When Y2Cr3FeCo2C2 in No. 69 is calculated with r2SCAN (remark: not the ground state), the net moment per formula unit is 10.28 μB.
We ran HSE06 on HfTaO3N in No. 4 and found that its total spin moment is 0.00 μB/formula unit.